{"formula": "WSeTe", "sg": "P-3m1, #164", "case": "2D form, 1 monolayer", "xc": "rev-vdW-DF2", "cleaving energy [J/m^2]": 0.37}
{"formula": "BN", "sg": "P-6m2", "case": "sheet, 1 layer", "xc": "DFT (LDA)", "cleaving energy [J/m^2]": 0.16}
{"formula": "ScGe2SbS5", "sg": "P3m1, #156", "case": "2D form, 2 monolayers", "xc": "r2SCAN+rVV10", "cleaving energy [J/m^2]": 0.44}
{"formula": "SnBiInTe4", "sg": "R3m, #160", "case": "2D form, 1 monolayer", "xc": "rev-vdW-DF2", "cleaving energy [J/m^2]": 0.33}
{"formula": "t-barium tin tetrafluoride", "case": "2D form, 2 monolayers", "xc": "r2SCAN+D3(BJ)", "cleaving energy [J/m^2]": 0.30}
{"formula": "ordered Sb2Se1.5Te1.5", "sg": "Pm, #6", "case": "2D form, 2 monolayers", "xc": "MACE-MPA-0+D3(BJ) (machine-learned potential)", "cleaving energy [J/m^2]": 0.53}
{"formula": "CdCl2 (cadmium(II) chloride)", "sg": "R-3m, #166", "case": "2D form, 3 monolayers", "xc": "PBEsol+D3", "cleaving energy [J/m^2]": 0.30}
{"formula": "FeSe (ferrous selenide)", "sg": "P4/nmm, #129", "case": "2D form, 2 monolayers", "xc": "DFT (LDA)", "remark": "doubtful", "cleaving energy [J/m^2]": 0.39}
{"formula": "ordered SnS0.5Se0.5", "sg": "Amm2, #38", "case": "2D form, 2 monolayers", "xc": "DFT (LDA)", "cleaving energy [J/m^2]": 0.44}
{"formula": "SbVSe4", "sg": "P2/m, #10", "case": "2D form, 1 monolayer", "xc": "PBE+D3(BJ)", "cleaving energy [J/m^2]": 0.50}
{"formula": "GeC (germanium carbide)", "sg": "P-6m2, #187", "case": "2D form, 3 monolayers", "xc": "rev-vdW-DF2", "cleaving energy [J/m^2]": 0.36}
{"formula": "2H-vanadium(IV) sulfide", "case": "2D form, 2 monolayers", "xc": "PBE+D3(BJ)", "cleaving energy [J/m^2]": 0.58}